Calculated properties

Within r2SCAN+rVV10 with HSE06 band edges, Ni substituting for Sr in Sr4SbAsO [I4mm] (site 4b at 0 0.5 0.16) is found to have an unpaired-spin count for q = 0 of 2, an unpaired-spin count for q = -1 of 1 and an unpaired-spin count for q = -2 of 0.00.

Al2In3NAs4 [R3m] was studied in LDA, where its electronic density of states near the Fermi level (within about 0.2 eV) equals 0.076 states/eV per atom.

Ag2Mn3P4O14 [P-1] was studied in r2SCAN+U, where its single-crystal elastic constant C45 equals -7.3 GPa, its single-crystal elastic constant C46 equals 4.2 GPa and its single-crystal elastic constant C56 equals 8.3 GPa.

LiNaTeCl6 [P-31c] was studied in HSE, where its computed electronic band gap equals 3.94 eV.

IrAgAc2O8 [P-1] was studied in r²SCAN, where its magnetization M equals 0.00 μB/atom.

Within r²SCAN, La4PdSn8 [Pmm2] is found to have a computed electronic band gap of 0.00 eV.

FeLa4Ca [P2_1/m] was studied in r²SCAN, where its first-neighbor distance r(La–Fe) equals 2.74 Å and its first-neighbor distance r(Ca–La) equals 3.76 Å.

Within r²SCAN, Mg3TeO6 [R-3] is found to have an energy above hull (E_hull) of 0.0 meV/atom, a cohesive energy of 4.78 eV per atom, a ρ of 4.47 g/cm^3 and a ΔHf (incl. SOC) of -2.329 eV per atom. Experimentally, Mg3TeO6 (R-3) has a density of 4.45 g/cm³ (single crystal, X-ray density, X-ray diffraction).

ScCu4Zn4 [I4/mmm] was studied in r²SCAN, where its CIELAB lightness L* equals 85, its a* value equals 0.00, its yellowness (b*) equals 7 and its CIELAB chroma C* equals 7.

Within HSE, CuHf2Ge [P2_1/m] is found to have an electronic density of states near the Fermi level (within about 0.2 eV) of 0.576 states/eV per atom.

Holes in RhSbO4 [I4_1md] was studied in r2SCAN with spin–orbit coupling (remark: The undoped crystal's own electrons and holes change the coefficient by 10 μV/K or more up to 10¹⁸ per cm³ at 600 K and up to 10²⁰ at 900 K, and the second set's often at heavier doping and lower temperature too. Those values, of which some even have their sign reversed, hang on the gap, and on giving electrons and holes the same relaxation time. r2SCAN usually makes a gap too narrow. HSE06 gives these bands a gap of 1.98 eV), where its thermoelectric power at 600 K and a carrier density of 1e+18 cm⁻³ equals 476 uV/K, its thermoelectric power at 600 K and a carrier density of 1e+19 cm⁻³ equals 602 uV/K, its thermoelectric power at 600 K and a carrier density of 1e+20 cm⁻³ equals 409 uV/K and its thermoelectric power at 600 K and a carrier density of 1e+21 cm⁻³ equals 214 uV/K.

Within HSE, Zn substituting for Ni in ScNi2 [Fd-3m] (3.12% Zn) is found to have an electronic density of states near the Fermi level (within about 0.4 eV) of 0.513 states/eV per atom.

Within r2SCAN+rVV10, GeSbSe [Pnna] (at 300 K) is found to have an a-axis lattice thermal conductivity of a single 100 nm grain of 1.5 W/(m·K), a lattice thermal conductivity along the b axis within a single 100 nm grain of 1.8 W/(m·K) and a lattice thermal conductivity along the c axis within a single 100 nm grain of 0.29 W/(m·K).

Within GGA-PBEsol, W2Ta5 [R-3m] is found to have a min. optical phonon freq. at Γ (imag. as negative) of 110.0 cm⁻¹, a phonon-limited basal-plane resistivity at 300 K of 11.44 μΩ cm, a phonon-induced electrical resistivity in the c direction at 300 K of 13.24 μΩ cm, a λe-ph of 0.558 and a mean free path of electrons at 300 K of 6.166 nm.

Ni8Si [I4/mmm] was studied in HSEsol (remark: doubtful), where its V/N equals 10.5 Å³/atom.

Within r²SCAN, CuIr2Ni3 [Fddd] is found to have an E_f of 0.04 eV per atom.